DFT results

Compound & Space group & Method & Remark & Result \\
\hline
La$_{8}$O$_{4}$SeS$_{7}$ & Pm & PBEsol & - & cell volume V 445.3 Å³; number of formula units Z 1; volume per atom 22.27 Å³ \\
PdAuIn$_{2}$ intermetallic & P-3m1 & r2SCAN & - & cell volume V 85.42 Å³; number of formula units Z 1 \\
NpGa$_{3}$ intermetallic & P4/mmm & PET-OMat-S (machine-learned potential) & not the ground state & cell volume V 77.94 Å³; number of formula units Z 1 \\
PdGeAs$_{2}$ & Pbcn & r2SCAN+rVV10 & - & cell volume V (Z = 8) 601.9 Å³ \\
AuCu5Cl6 & P3m1 & GFN1-xTB (tight binding) & - & cell volume V 261.2 Å³; number of formula units Z 1 \\
NbTaC2 & P4/mmm & LDA & - & cell volume V 43.74 Å³; number of atoms in the cell 4; volume per atom 10.93 Å³ \\
YBa$_{2}$Ag$_{3}$O$_{6}$ (yttrium barium silver oxide) & P4/mmm & PBEsol & - & cell volume V (Z = 1) 199.3 Å³; volume per atom 16.61 Å³ \\
K$_{2}$PbMoWO$_{8}$ & R3m & PBEsol & - & cell volume V (hexagonal axes) 650.6 Å³; number of formula units Z 3 \\
BaCu$_{4}$As$_{2}$ (barium copper arsenide) & R-3m & r2SCAN & - & cell volume V (hexagonal axes, 21 atoms) 374.4 Å³ \\
V$_{2}$SiTe$_{4}$ & P2$_{1}$/c & r2SCAN+rVV10 & - & cell volume V 679.8 Å³; number of atoms in the cell 28; volume per atom 24.28 Å³ \\
Sc4CGa2 & I4/mmm & r2SCAN & - & cell volume V 270.6 Å³; number of formula units Z 2; volume per atom 19.33 Å³ \\
W$_{3}$NbS$_{4}$Te$_{4}$ & P3m1 & PBE+D3(BJ) & - & cell volume V (Z = 1) 249.2 Å³ \\
SnSb2Te4 & C2/m & PET-OMat-S (machine-learned potential) & doubtful: the cells may differ in a second way, such as a distortion that only some of them made, so their differences needn't come from the stated change & cell volume V (Z = 2) 455.2 Å³ \\
Rb4Cl3F & Pm-3m & PBE & - & cell volume V 279.5 Å³; number of formula units Z 1 \\
PoGa$_{2}$S$_{4}$ & I4/m & PBEsol & - & cell volume V (14 atoms) 329.2 Å³ \\
M'-GdTaO$_{4}$ & - & PBEsol & - & cell volume V 149.1 Å³; number of formula units Z 2 \\